Computed values

formula  symmetry  case  measured  method  result
tetragonal Bi2O2Te(112) on a tetragonal BaTe2(101) substrate  -  -  -  r2SCAN+rVV10  interface separation energy 0.78 J m-2; minimum distance across the interface d_min 2.64 Å
kieserite (MgSO4·H2O)  -  vacancy on the Mg sublattice  -  r2SCAN with HSE06 band edges  300 K emission peak width (FWHM) for capture of a CBM electron by the -1 charge state 0.96 eV
LiO9P3Zn  P212121  -  -  r2SCAN  absolute value of the nuclear quadrupole coupling constant of zinc 4.01 MHz; highest Zn NQR frequency 1.09 MHz
Ru5YZr4  P4/mmm  ruthenium-99 Mössbauer spectra  -  r2SCAN  average isomer shift relative to Ru metal -0.07 mm/s
Br2CuFeI2  P1  -  -  PBEsol+SOC  net magnetization 0.00 μB/atom
GePtSr  P213  -  -  PBEsol with spin–orbit coupling  resistivity ρ at 300 K 34.0 uOhm cm
Au2Mg2P4Sr3  P-3m1  with the lattice vectors of Sr3Ag2Mg2P4  -  r2SCAN  lowest q = 0 optical phonon frequency ν_opt (minus sign if imaginary) 46.40 cm-1
hexagonal boron nitride  -  -  exciton binding energy 149 meV (hBN, single crystal, optical absorption and cathodoluminescence), refractive index 1.8 (hexagonal (graphite-like), 300 K, infrared)  HSE06+BSE  binding energy of the lowest zero-momentum exciton 0.802 eV; first bright exciton energy E_X 5.215 eV; RI at 589 nm (incl. excitons) 2.178
NiPSe(100) surface  Pbcn  ISPIN = 1  -  r2SCAN+rVV10  surface ionization energy 5.40 eV
MoxW1−xO3 (x = 0.375)  P21/c  random solid solution  -  r2SCAN  mixing energy per atom (ΔE_mix) 2.8 meV per atom; ΔH_mix/[x(1 − x)] 0.048 eV per shared site; ρ 6.18 g/cc; volume expansion relative to Vegard's rule -0.3 %
Nb3NiS6  P6322  -  density 5.15 g/cm³ (X-ray)  r2SCAN  modulus of elasticity in shear 63.0 GPa; elastic modulus (E) 153 GPa; ν 0.21; ρ 5.04 g/cc; modulus of hydrostatic compression 84.8 GPa; universal anisotropy factor A_U 0.33
CuF5Mo  P-1  start: HSE06  -  G0W0@HSE06  E_g (G0W0/HSE06) 3.79 eV; minimum spin-conserving direct band gap (HSE06+G0W0) 3.80 eV; energy separation between spin-up and spin-down conduction band minima from one-shot GW on HSE06 0.00 eV; valence band edge spin splitting (HSE06+G0W0) 0.00 eV